r²SCAN predicts that Na3NbF7 in Cm has a unit cell volume of 296.3 Å³, a number of atoms in the cell of 22 and a volume per atom of 13.47 Å³.
r2SCAN+rVV10 predicts that SmLiB4O8 in P21212, orthorhombic has a unit-cell volume (Z = 2) of 287.8 Å³.
r²SCAN gives rock-salt ScN in Fm-3m a cell volume (Z = 4) of 91.73 Å³.
RPBE predicts that Al3U in Pm-3m, cubic has a unit cell volume of 79.68 Å³, a number of formula units Z of 1 and a volume per atom of 19.92 Å³.
GGA-PBEsol predicts that InAu5 in P-62m, hexagonal has a unit cell volume (Z = 1) of 105.4 Å³.
GGA-PBEsol gives In3Ni2CuMg3 in P-62m, hexagonal a cell volume V (9 atoms) of 150.7 Å³ and a volume per atom of 16.74 Å³.
MS-PBEl gives Ru3Ti in Pm-3m, cubic a volume of the conventional unit cell (Z = 1) of 56.08 Å³.
r²SCAN gives PdMnSr4O6 in C2/m, monoclinic a conventional cell volume of 356.8 Å³, a number of formula units Z of 2 and a volume per atom of 14.87 Å³.
GGA-PBEsol predicts that CdP2 in Pna21, orthorhombic has a unit cell volume of 274.2 Å³, a number of formula units Z of 4 and a volume per atom of 22.85 Å³.
GGA-PBE gives cubic InP in F-43m, cubic a unit cell volume of 211.6 Å³ and a number of formula units Z of 4.
MS1 gives Ga4N3P in P3m1 a unit cell volume (Z = 1) of 106.9 Å³.
GGA-PBEsol gives CuCd in P4mm, tetragonal a unit-cell volume (6 atoms) of 92.95 Å³.